First-principles data

* Ga₃AlAu₂Cu₂Ta₁₆ (I422, No. 97): r2SCAN unit-cell volume 815.4 Å³, number of atoms in the cell 48